Values from experiment

SmFe4P12 by measurement -> Sommerfeld coefficient 371 mJ/(mol K²)
Li by measurement -> Sommerfeld coefficient 1.7 mJ/(mol K²)